{"formula": "NbCo3In2", "sg": "P4/mmm", "xc": "r2SCAN meta-GGA", "largest magnetic moment from the spin density integrated over an atomic sphere [μ_B]": 1.50}
{"formula": "AgGaTeS", "sg": "Cc, #9", "xc": "r2SCAN+rVV10", "√⟨u²⟩ per Cartesian component for Ag at 298 K [Å]": 0.170, "√⟨u²⟩ per Cartesian component for Ga at 298 K [Å]": 0.115, "√⟨u²⟩ per Cartesian component for Te at 298 K [Å]": 0.121, "√⟨u²⟩ per Cartesian component for S at 298 K [Å]": 0.118}
{"formula": "ordered SrIn0.75Ga0.25", "sg": "Pmm2, #25", "xc": "r2SCAN meta-GGA", "bulk elastic modulus [GPa]": 29}
{"formula": "smithsonite (zinc(II) carbonate)", "sg": "R-3c, #167", "xc": "DD-RSH-CAM", "calculated direct gap E_g,dir [eV]": 9.270}
{"formula": "silver chromium niobium sulfide Ag2Cr3NbS8", "sg": "P2/m, #10", "xc": "r2SCAN meta-GGA", "magnetization M [μB/atom]": 0.0}
{"formula": "CaF2(111)/tetragonal BaTiO3(100) heterointerface", "xc": "r2SCAN+rVV10 with HSE06 band edges", "E_v(film) - E_v(substrate) [eV]": -2.77, "E_c(film) - E_c(substrate) [eV]": 3.44}
{"formula": "Ag4P2S7", "sg": "C2/c, #15", "case": "chlorine incorporated on the sulfur sublattice, 8f site, fractional coordinates 0.0, 0.37, 0.6", "xc": "HSE06 hybrid DFT", "(1-/1+) level relative to the valence band maximum [eV]": 1.57, "(1-/1+) level's depth below the conduction band minimum [eV]": 1.33}
{"formula": "YCo2Sb2", "sg": "P4/nmm", "xc": "r2SCAN meta-GGA", "spin contribution to the total magnetic moment with SOC [μB per formula unit]": 0.80}
{"formula": "Sc6MgCo2 intermetallic", "sg": "Immm, #71", "xc": "r2SCAN meta-GGA", "magnetization M [μB/atom]": 0.0}
{"formula": "low-temperature Mn4Al11", "xc": "r2SCAN meta-GGA", "r2SCAN work of adhesion to Mg(0001) [J/m²]": 1.42, "interface energy γ_int with the (0001) face of magnesium from r²SCAN [J/m²]": 0.55, "wetting ratio with the magnesium (0001) surface calculated using the r²SCAN meta-GGA": 1.166}
{"formula": "SnZn5SeTe5", "sg": "Cm, #8", "xc": "GGA-PBEsol", "E_f [eV per atom]": -0.3}
{"formula": "barium phosphide BaP3", "sg": "C2/m, #12", "case": "nitrogen incorporated on the phosphorus sublattice, Wyckoff position 8j (0.08, 0.27, 0.71)", "xc": "r2SCAN+rVV10 with HSE06 band edges", "ZPL (e⁻ capture at q = +1) [eV]": 0.99, "E_rel (e⁻ capture at q = +1) [eV]": 0.35, "mean phonon energy of the q → q − 1 electron-capture transition with q = +1 [meV]": 38, "lower-bound Huang-Rhys factor for capture of an electron by the defect with charge +1": 9.1, "configuration-coordinate crossing-point barrier for electron capture by the +1 charge state [eV]": 0.30, "vertical emission energy for radiative electron capture by the +1 state [eV]": 0.65}